Calculated properties

formula & symmetry & system & method & remark & result \\
\hline
ScNbIr2Bi2 & Pmn21 & - & DFT (r2SCAN) & - & stiffness matrix element C$_{11}$ 221 GPa; stiffness matrix element C$_{12}$ 102 GPa; stiffness matrix element C$_{13}$ 103 GPa; stiffness matrix element C$_{22}$ 216 GPa; stiffness matrix element C$_{23}$ 102 GPa; stiffness matrix element C$_{33}$ 221 GPa \\
Ba$_4$RhSbO$_8$ & Cmmm, No. 65 & Ba vacancy, lattice site 4j, frac. coords. 0 0.14 0.5, grown under conditions where the defect forms most readily & r2SCAN with HSE06 band edges & further charges may be stable & E$_{form}$ (E$_F$ at midgap) 1.99 eV \\
Sr$_2$AlO$_3$F & P4/nmm, No. 129 & - & DFT (r2SCAN) & without LO-TO splitting & highest optical phonon frequency at Γ 715 cm^-1 \\
BaLaAlTe4 (001) & P21/m & outermost layer Ba, subsurface Te & r2SCAN+rVV10 & - & theoretical E$_{gap}$ at the surface 0.98 eV \\
Ag$_4$Zn$_2$Al & Cmmm, No. 65 & - & PET-OMat-S (machine-learned potential) & - & G$_H$ 26.83 GPa; Young's modulus E in the Hill approximation 72.35 GPa; ν (Hill average) 0.348; polycrystalline P-wave velocity 3.805 km/s; isotropic aggregate V$_S$ 1.835 km/s; θ$_D$^el 236.4 K \\
Na$_2$SrMnBr$_8$ & P2/m, No. 10 & - & r2SCAN+U+rVV10 shifted to the HSE06 gap & - & theoretical optical absorption onset relative to E$_g$ 0.19 eV; direct absorption edge (α = 10 μm⁻¹) 0.97 eV; coefficient of direct absorption for 589 nm light 20 per μm; ideal solar conversion efficiency of a 0.5 micron thick PV cell without phonon-assisted absorption 17.1 % \\
La4Mg3Rh2 & P2/m & - & DFT (r2SCAN) & - & G-modulus 20.0 GPa; Young's modulus (Y) 51.6 GPa; Poisson's ratio ν 0.29; mass density 5.51 g/cm^3; bulk modulus B 40.7 GPa; Ranganathan–Ostoja-Starzewski anisotropy index 0.46 \\
ordered ZnTe$_{0.75}$Se$_{0.25}$ & P$\bar{4}$3m, No. 215 & - & r2SCAN with spin-orbit coupling & - & energy gap from the r2SCAN meta-GGA with spin-orbit interaction 1.38 eV \\
CsH$_4$I$_3$ & C2/m, No. 12 & - & r2SCAN+SOC & - & spin splitting of the valence band 0.00 meV; spin-splitting parameter α of the valence band 0.00 eV Å; conduction band spin-splitting energy 0.00 meV; coefficient α of the linear-in-k spin splitting in the conduction band 0.00 eV Å \\
Sr$_2$IrN & I$\bar{4}$2d, No. 122 & - & r2SCAN+rVV10 & - & magnitude of the N quadrupole coupling constant 2.06 MHz; highest ν$_{NQR}$(N) 1.54 MHz \\
ordered BeS$_{0.5}$Se$_{0.5}$ & I$\bar{4}$2d, No. 122 & at a pressure of 15 GPa & DFT (LDA) & - & theoretical min. direct gap 2.222 eV \\
Cs2MgFe(CN)6 & Fm-3m & - & DFT (r2SCAN) & - & electron effective mass m* 2.30 m0 \\